According to DFT-PBEsol, Nb2W5 (R-3m) has a cell volume V (hexagonal axes, Z = 3) of 338.1 Å³. According to revPBE0, KNaS (P4/nmm) has a unit cell volume of 175.0 Å³, a number of atoms in the cell of 6 and a volume per atom of 29.16 Å³. According to DFT-r2SCAN, Ce3Tl5 (Cmcm) has a cell volume of 936.3 Å³, a number of atoms in the cell of 32 and a volume per atom of 29.26 Å³. According to PET-MAD-S 1.6 (machine-learned potential), Fr4CuBr3 (Cmmm) has a unit cell volume (Z = 2) of 782.4 Å³. According to DFT-HSE06, BaSnO3 (R-3) has a unit cell volume (hexagonal axes, Z = 6) of 483.6 Å³. According to rVV10, V3HfCN3 (P4/mmm) (remark: doubtful) has a unit cell volume (Z = 1) of 80.32 Å³. At the DFT-PBEsol level, Nb9Cu (Cmmm) shows a unit cell volume (Z = 2) of 338.1 Å³. At the GAM level, SrMgZn2Al2 (P-3m1) (remark: doubtful: it relaxed to a cell whose proportions differ from the given one's by over 8%) shows a unit cell volume (Z = 1) of 126.3 Å³. According to r2SCAN+D3(BJ), Nb3Ta2Mo2 (R-3m) has a unit cell volume (hexagonal axes, 21 atoms) of 356.2 Å³. At the PET-OMat-S (machine-learned potential) level, Sc3CoCu2 (P4/mmm) shows a cell volume V (Z = 1) of 99.09 Å³. At the DFT-r2SCAN level, NaTi2Ta2N5 (C2/m) shows a unit cell volume (20 atoms) of 202.4 Å³ and a volume per atom of 10.12 Å³. At the PBEsol0 level, KBrCl2 (R-3m) shows a cell volume (hexagonal axes, Z = 3) of 471.2 Å³. At the DFT-PBEsol level, B20 RuSi shows a cell volume V (8 atoms) of 103.5 Å³. According to DFT-r2SCAN, TiV3 (P4/nmm) has a conventional cell volume (8 atoms) of 114.0 Å³. According to DFT-PBEsol, Mg8In6AlCd (I4/mmm) has a cell volume V of 698.1 Å³ and a number of atoms in the cell of 32. At the vdW-DF3-opt2 level, rhodochrosite (MnCO3) (R-3c) shows a unit cell volume (hexagonal axes) of 303.9 Å³ and a number of atoms in the cell of 30.